At the r2SCAN+rVV10 shifted to the HSE06 gap level, Ag5GaBr8 in I-4m2, #119 shows a static refractive index n(0) of 1.92, a high-frequency relative permittivity of 3.69, a n(589 nm) of 1.98, an optical birefringence (λ → ∞) of 0.012, a 589 nm birefringence of 0.024 and an Abbe number V_d of 18. At the r2SCAN shifted to the HSE06 gap level, Li3LaSe3 in R-3, #148 shows a static refractive index n(0) of 2.22, a high-frequency relative permittivity of 4.92, a n(589 nm) of 2.34, an optical birefringence (λ → ∞) of 0.033, a 589 nm birefringence of 0.041 and an Abbe number V_d of 13. At the r2SCAN shifted to the HSE06 gap level, CuSbOSe in Pmc2_1, #26 shows a static refractive index n(0) of 3.04, a high-frequency relative permittivity of 9.24, a n(589 nm) of 3.52, an optical birefringence (λ → ∞) of 0.249, a 589 nm birefringence of 0.710 and an energy at which direct absorption first reaches 1 per micrometre of 1.57 eV. According to r2SCAN shifted to the HSE06 gap, Ra2YbBiO6 in Fm-3m, #225 has a static refractive index n(0) of 2.02, a high-frequency relative permittivity of 4.06, a n(589 nm) of 2.07, an Abbe number V_d of 25, an energy at which direct absorption first reaches 1 per micrometre of 3.16 eV and a computed optical absorption onset relative to E_g of 0.01 eV.